Formula; Space group; System; Functional; Remark; Result
LaFe2Si; #166; -; rVV10; -; mean atomic volume 18.7 Å^3/atom
Y4Ru2Zn2BC; P4/mmm; 1 + 1 superlattice; DFT (PBEsol); -; mean atomic volume 19.0 Å^3/atom
V5GaB2; I4/mcm; -; DFT (r2SCAN); -; "elastic constant C11 459 GPa; elastic constant C12 103 GPa; elastic constant C13 121 GPa; elastic constant C33 346 GPa; elastic constant C44 162 GPa; elastic constant C66 155 GPa"
CuInSiTe4; I-4; (001) surface, ending in half a plane of Te over Si, from the bulk band edges; r2SCAN+rVV10; -; surface electron affinity (EA) 4.02 eV
ZrCuGeAs; P4/nmm; electrons; r2SCAN with spin–orbit coupling; The undoped crystal's own electrons and holes change the coefficient by 10 μV/K or more up to 10²¹ per cm³ at 300 K, up to 10²¹ at 600 K and up to 10²¹ at 900 K, and the second set's often at heavier doping and lower temperature too. Those values hang on the overlap, and on giving electrons and holes the same relaxation time. r2SCAN can close a real gap; "thermopower at 600 K for a doping level of 1e+18 cm⁻³ -16 μV/K; thermopower at 600 K for a doping level of 1e+19 cm⁻³ -16 μV/K; thermopower at 600 K for a doping level of 1e+20 cm⁻³ -16 μV/K; thermopower at 600 K for a doping level of 1e+21 cm⁻³ -14 μV/K"
FeSnIrO6; #163; -; r2SCAN+U; -; "electron occupation of the 5d subshell per iridium atom 6.4; occupied Ir 5d band center relative to the Fermi level -4.38 eV; electron occupation of the 2p subshell per oxygen atom 5.0; occupied O 2p band center relative to the Fermi level -3.98 eV"
Bi2S6O21; P-1; N on O's site, site 2i at 0.27 0.72 0.44; r2SCAN+rVV10 with HSE06 band edges; -; "number of unpaired electrons in the +1 charge state 0.00; number of unpaired electrons in the 0 charge state 1; number of unpaired electrons in the -1 charge state 0.00"
W5Si3 on top of Ge(111); -; -; r2SCAN with HSE06 band edges; -; "Schottky barrier Φ_n 0.587 eV; Schottky barrier Φ_p 0.0658 eV"
film of C15 MgCu2(111) on orthorhombic Sr2In2O5(100); -; -; r2SCAN+rVV10; -; "shortest interatomic distance across the interface 1.89 Å; interfacial dipole energy -0.995 eV"
SrV3In5; #2; -; DFT (r2SCAN); -; "theoretical density 6.27 g/cm³; energy above the convex hull of competing phases 54 meV per atom; cohesive energy 3.29 eV/atom; total DOS at the Fermi energy 0.49 per eV per atom"
CaFeMoSb2(PO4)6; P1; -; r2SCAN+U; -; formation enthalpy -2.29 eV/atom
ordered Ga0.75Al0.25Sb; #215; excess electron self-trapped as a small polaron; r2SCAN+rVV10; no self-trapped carrier was found; self-trapping energy 0.00 eV